Computed values

r2SCAN meta-GGA gives As₈Hf₄Ni₃ (#115) an E_hull of 36 meV per atom, an E_coh per atom of 4.88 eV per atom, a density of states at the Fermi level of 0.26 per eV per atom, a Sommerfeld constant without mass enhancement of 9.3 mJ/(mol K²), a D_calc of 9.86 g cm⁻³ and a ΔEf with SOC of -0.723 eV per atom.
r2SCAN meta-GGA gives Cu₄Ti (#62) an E_hull of 0.0 meV per atom, an E_coh per atom of 4.14 eV per atom, a density of states at the Fermi level of 0.46 per eV per atom, a Sommerfeld constant without mass enhancement of 5.45 mJ/(mol K²) and a D_calc of 8.13 g cm⁻³.
r2SCAN meta-GGA gives RuSrZn₃ (#221) an E_hull of 69 meV per atom, an E_coh per atom of 2.63 eV per atom, a density of states at the Fermi level of 0.35 per eV per atom, a Sommerfeld constant without mass enhancement of 4.15 mJ/(mol K²) and a D_calc of 5.81 g cm⁻³.
r2SCAN meta-GGA predicts that Co6Sn2B (Fm-3m) has an E_hull of 153 meV per atom, an E_coh per atom of 4.47 eV per atom, a density of states at the Fermi level of 0.61 per eV per atom, a Sommerfeld constant without mass enhancement of 12.87 mJ/(mol K²), a D_calc of 9.38 g cm⁻³ and a ΔEf with SOC of 0.090 eV per atom.
r2SCAN meta-GGA predicts that Mg₃ScY₂ (#123) has an E_hull of 9 meV per atom, an E_coh per atom of 2.98 eV per atom, a density of states at the Fermi level of 0.93 per eV per atom, a Sommerfeld constant without mass enhancement of 13.14 mJ/(mol K²) and a D_calc of 3.12 g cm⁻³.
r2SCAN meta-GGA predicts that Au₂LuMg (#225) has an E_hull of 0.0 meV per atom, an E_coh per atom of 4.02 eV per atom, a density of states at the Fermi level of 0.42 per eV per atom, a Sommerfeld constant without mass enhancement of 4.00 mJ/(mol K²), a D_calc of 12.56 g cm⁻³ and a ΔEf with SOC of -0.819 eV per atom.
r2SCAN meta-GGA gives Pd4AgZn15 (P4/mmm) an E_hull of 29 meV per atom, an E_coh per atom of 2.35 eV per atom, a density of states at the Fermi level of 0.24 per eV per atom, a Sommerfeld constant without mass enhancement of 11.2 mJ/(mol K²) and a D_calc of 8.96 g cm⁻³.
r²SCAN+rVV10 gives Ba7BiS5 (Cmcm) an E_hull of 28 meV per atom, an E_coh per atom of 4.67 eV per atom, a density of states at the Fermi level of 0.19 per eV per atom, a Sommerfeld constant without mass enhancement of 5.9 mJ/(mol K²), a D_calc of 4.74 g cm⁻³ and a ΔEf with SOC of -2.090 eV per atom.
r2SCAN meta-GGA gives La2PmCuS5 (Cmc21) an E_hull of 21 meV per atom, a density of states at the Fermi level of 0.02 per eV per atom, a Sommerfeld constant without mass enhancement of 0.45 mJ/(mol K²) and a D_calc of 5.27 g cm⁻³.
r2SCAN meta-GGA predicts that B₄RhY (#139) has an E_hull of 0.0 meV per atom, an E_coh per atom of 6.40 eV per atom, a density of states at the Fermi level of 0.17 per eV per atom, a Sommerfeld constant without mass enhancement of 2.40 mJ/(mol K²) and a D_calc of 6.00 g cm⁻³.
r2SCAN meta-GGA predicts that In₂Ir₂Mg (#71) has an E_hull of 27 meV per atom, an E_coh per atom of 4.47 eV per atom, a density of states at the Fermi level of 0.32 per eV per atom, a Sommerfeld constant without mass enhancement of 3.70 mJ/(mol K²), a D_calc of 11.69 g cm⁻³ and a ΔEf with SOC of -0.300 eV per atom.
r2SCAN meta-GGA gives GeHf₃Sb₂Zr₃ (#189) an E_hull of 96 meV per atom, an E_coh per atom of 5.67 eV per atom, a density of states at the Fermi level of 0.33 per eV per atom, a Sommerfeld constant without mass enhancement of 7.02 mJ/(mol K²), a D_calc of 9.66 g cm⁻³ and a ΔEf with SOC of -0.651 eV per atom.
r2SCAN meta-GGA gives SrCaAuSi3 (Fmmm) an E_hull of 11 meV per atom, an E_coh per atom of 4.23 eV per atom, a density of states at the Fermi level of 0.12 per eV per atom, a Sommerfeld constant without mass enhancement of 1.74 mJ/(mol K²), a D_calc of 5.04 g cm⁻³ and a ΔEf with SOC of -0.692 eV per atom.
r2SCAN meta-GGA gives BiO₆PdPt (#163) an E_hull of 39 meV per atom, an E_coh per atom of 3.97 eV per atom, a density of states at the Fermi level of 0.23 per eV per atom, a Sommerfeld constant without mass enhancement of 4.86 mJ/(mol K²), a D_calc of 9.00 g cm⁻³ and a ΔEf with SOC of -0.694 eV per atom.
r2SCAN meta-GGA gives CaPdRhSn (#216) an E_hull of 109 meV per atom, an E_coh per atom of 4.32 eV per atom, a density of states at the Fermi level of 0.67 per eV per atom, a Sommerfeld constant without mass enhancement of 6.28 mJ/(mol K²), a D_calc of 8.38 g cm⁻³ and a ΔEf with SOC of -0.590 eV per atom.
r2SCAN meta-GGA gives Co₃In₄ (#166) an E_hull of 146 meV per atom, an E_coh per atom of 3.26 eV per atom, a density of states at the Fermi level of 0.59 per eV per atom, a Sommerfeld constant without mass enhancement of 9.73 mJ/(mol K²) and a D_calc of 8.82 g cm⁻³.
r2SCAN meta-GGA gives Bi₂IrZr₆ (#189) an E_hull of 0.0 meV per atom, an E_coh per atom of 5.67 eV per atom, a density of states at the Fermi level of 0.60 per eV per atom, a Sommerfeld constant without mass enhancement of 12.78 mJ/(mol K²), a D_calc of 9.44 g cm⁻³ and a ΔEf with SOC of -0.556 eV per atom.
r2SCAN meta-GGA predicts that GePSc₂ (#166) has an E_hull of 108 meV per atom, an E_coh per atom of 5.02 eV per atom, a density of states at the Fermi level of 0.35 per eV per atom, a Sommerfeld constant without mass enhancement of 3.28 mJ/(mol K²) and a D_calc of 4.06 g cm⁻³.
r2SCAN meta-GGA predicts that Al₃Gd₂Ni₃Y (#38) has an E_hull of 6 meV per atom, an E_coh per atom of 4.66 eV per atom, a density of states at the Fermi level of 0.63 per eV per atom, a Sommerfeld constant without mass enhancement of 13.41 mJ/(mol K²) and a D_calc of 6.70 g cm⁻³.
r2SCAN meta-GGA predicts that ThZn4Ga3 (P4/mmm) has an E_hull of 0.0 meV per atom, an E_coh per atom of 2.86 eV per atom, a density of states at the Fermi level of 0.20 per eV per atom, a Sommerfeld constant without mass enhancement of 3.68 mJ/(mol K²), a D_calc of 8.09 g cm⁻³ and a ΔEf with SOC of -0.317 eV per atom.
r2SCAN meta-GGA gives Mg3TiIr2 (Fd-3m) an E_hull of 0.0 meV per atom, an E_coh per atom of 4.60 eV per atom, a density of states at the Fermi level of 0.40 per eV per atom, a Sommerfeld constant without mass enhancement of 5.70 mJ/(mol K²), a D_calc of 7.99 g cm⁻³ and a ΔEf with SOC of -0.577 eV per atom.
r2SCAN meta-GGA predicts that Co₈Mg₃Mn (#160) has an E_hull of 29 meV per atom, an E_coh per atom of 3.86 eV per atom, a density of states at the Fermi level of 0.65 per eV per atom, a Sommerfeld constant without mass enhancement of 18.5 mJ/(mol K²) and a D_calc of 6.38 g cm⁻³.
r²SCAN+rVV10 predicts that Cu₈K₄Te₁₁ (#12) has an E_hull of 2 meV per atom, an E_coh per atom of 3.22 eV per atom, a density of states at the Fermi level of 0.10 per eV per atom, a Sommerfeld constant without mass enhancement of 5.3 mJ/(mol K²), a D_calc of 5.61 g cm⁻³ and a ΔEf with SOC of -0.421 eV per atom.
r2SCAN meta-GGA gives Ge₄La₃ (#71) an E_hull of 41 meV per atom, an E_coh per atom of 4.75 eV per atom, a density of states at the Fermi level of 0.48 per eV per atom, a Sommerfeld constant without mass enhancement of 7.91 mJ/(mol K²) and a D_calc of 6.53 g cm⁻³.